Computed values

Formula	Symmetry	Theory	R at λ = 450 nm [%]	R at λ = 550 nm [%]	R at λ = 633 nm [%]	R at λ = 650 nm [%]
CuZn6Ga2	Immm, #71	DFT-r2SCAN	72	63	74	76
LiSc2MgHg4	R-3m, #166	DFT-r2SCAN	54	43	48	50
Ca3Rh2Ag	P4/mmm, #123	DFT-r2SCAN	58	63	68	69
La3Al	Pmmn, #59	DFT-r2SCAN	66	67	65	65
Ca2Pd3AuGa4	P-4m2	DFT-r2SCAN	65	74	76	76
TlGaGeTe3	Cmcm, #63	r2SCAN+rVV10	57	51	50	50
LaMgPdGa2	Imm2, #44	DFT-r2SCAN	50	53	59	59
LaAu2Si	Cmcm, #63	DFT-r2SCAN	55	53	52	52
Nb5Pd4Si4	I4/m, #87	DFT-r2SCAN	49	51	54	55
Y3Mg2Pd4	C2/m, #12	DFT-r2SCAN	43	53	58	60
Pd4CuZn5	P4/mmm, #123	DFT-r2SCAN	49	61	70	72
AgCu2MnS4	I-42m, #121	DFT-r2SCAN	29	25	12	10
Y4GeBiTe2	P2/m	r2SCAN+rVV10	32	38	38	38
LaZrTiIr2	I-4m2, #119	DFT-r2SCAN	43	48	54	55
LaPt3P	P4mm, #99	DFT-r2SCAN	47	50	55	57
PdPtSi	Pnma, #62	DFT-r2SCAN	46	53	56	57